Computed values

rigid-ion Morse (force field) predicts that ordered Si0.5Ge0.5O2 (Pnc2, No. 30) has a volume of the conventional unit cell of 109.1 Å³, a number of atoms in the cell of 12 and a volume per atom of 9.096 Å³.

HSE06 gives NbLi3O4 (Pmn21, No. 31) a volume of the conventional unit cell (Z = 2) of 179.6 Å³.

r²SCAN gives CuNi2Co2 (P-3m1, No. 164) a volume of the conventional unit cell (Z = 1) of 53.80 Å³ and a volume per atom of 10.76 Å³.

HSE06+D3 predicts that InTe (P63/mmc, No. 194) has a volume of the conventional unit cell of 271.5 Å³, a number of atoms in the cell of 8 and a volume per atom of 33.94 Å³.

r2SCAN+rVV10 gives KMo3S3 (P63/m) a volume of the conventional unit cell (Z = 2) of 289.7 Å³.

HISS predicts that ZnRuSr2O6 (I4/m, No. 87) has a volume of the conventional unit cell of 240.2 Å³ and a number of formula units Z of 2.

HSE06 gives Ag2Ta3 (Fmmm, No. 69) a volume of the conventional unit cell (20 atoms) of 352.6 Å³ and a volume per atom of 17.63 Å³.

PBE gives chalcopyrite AlCuTe2 a volume of the conventional unit cell of 456.8 Å³, a number of atoms in the cell of 16 and a volume per atom of 28.55 Å³.

PBEsol gives MnAg2GeTe4 (I-42m, No. 121) (remark: not the ground state) a volume of the conventional unit cell (16 atoms) of 392.7 Å³.

vdW-DF-cx predicts that ReHfK2O6 (Fm-3m, No. 225) has a volume of the conventional unit cell (40 atoms) of 510.0 Å³.

r²SCAN predicts that Tl3Pd2Na (Cmcm, No. 63) has a volume of the conventional unit cell (Z = 4) of 534.5 Å³ and a volume per atom of 22.27 Å³.

r²SCAN gives Co2NiGe2 (P-6m2) a volume of the conventional unit cell of 64.45 Å³ and a number of formula units Z of 1.